Simulation summary

## orthorhombic Li$_3$NbO$_4$ (lithium orthoniobate) (space group Pmn2$_1$)
DFT-HSE06 results
ε$_∞$: 2.99
refractive index n: 1.73
optical birefringence: 0.056
sub-bandgap reflectance: 0.071
optical polarizability: 8.48 Å³ per formula unit

## monoclinic CsAgBeCl$_4$ (space group P2$_1$/m)
r²SCAN+rVV10 results
energy above the hull (EAH): 10 meV atom⁻¹
energy of cohesion: 3.51 eV per atom
ρ: 3.71 g/cm³

## chalcopyrite copper iron sulfide
DFT-r2SCAN results
electric field gradient (EFG) V$_{zz}$ at sulfur nuclei: 0.65 ×10²¹ V/m²
electric field gradient asymmetry η at the sulfur nucleus: 0.94
S quadrupolar coupling constant C$_Q$ (absolute value): 1.09 MHz
highest-frequency S NQR line: 0.622 MHz

## cubic Sr$_2$AuSb (space group Fm$\bar{3}$m)
DFT-PBEsol results
E$_{form}$: -0.9 eV per atom

## Sr2Cu3O4Br2 (space group I4/mmm)
DFT-r2SCAN results
vibrational free energy at 50 K: 44 meV atom⁻¹
vibrational free energy at 100 K: 40 meV atom⁻¹
vibrational free energy at 200 K: 24 meV atom⁻¹
vibrational free energy at 298 K: -3 meV atom⁻¹
vibrational free energy at 600 K: -123 meV atom⁻¹
vibrational free energy at 1000 K: -340 meV atom⁻¹

## orthorhombic ScTe$_2$ (space group Immm), (114) facet
r²SCAN+rVV10 results
surface energy: 0.5 J m⁻²

## NbZnGa2 (space group I-4m2)
DFT-r2SCAN results
C$_{11}$: 223 GPa
C$_{12}$: 146 GPa
C$_{13}$: 56.7 GPa
C$_{33}$: 239 GPa
C$_{44}$: 87.1 GPa
C$_{66}$: 157 GPa

## monoclinic CrRhCl$_6$ (space group C2)
r²SCAN+U+rVV10 results
average Bader volume of Cr: 9.0 Å^3
average Bader volume of Rh: 13.1 Å^3
average Bader volume of Cl: 25.6 Å^3

## h-BN (space group P63/mmc), B on N's site next to Mg on B's site
DFT-r2SCAN results
remark: B_N–Mg_B(-3) has rearranged away from the named sites; B_N–Mg_B(-3) may not be converged
metastable (3−/2−) charge transition level above the VBM: 4.49 eV

## trigonal Sr$_2$PoBr$_2$ (space group P$\bar{3}$m1)
r²SCAN+rVV10 results
energy above the hull (EAH): 25 meV atom⁻¹
energy of cohesion: 3.99 eV per atom
ρ: 5.05 g/cm³
ΔH$_f$ (incl. SOC): -2.088 eV per atom

## monoclinic Hg$_2$CdSeTe$_2$ (space group Cm)
PET-OMat-S (machine-learned potential) results
wavenumber of the lowest-lying optical phonon at the Brillouin zone centre (negative if imaginary): 23.21 cm^-1
directionally averaged lattice thermal conductivity κ$_L$ at 300 K: 0.929 W m⁻¹ K⁻¹
mean phonon thermal conductivity κ$_{ph}$ at 300 K, excluding phonon-isotope scattering: 0.931 W m⁻¹ K⁻¹

## tetragonal CaAg$_2$O$_4$ (space group I4$_1$/a)
DFT-HSE06 results
ε$_∞$: 6.67
refractive index n: 2.58
optical birefringence: 0.494
sub-bandgap reflectance: 0.195
optical polarizability: 13.8 Å³ per formula unit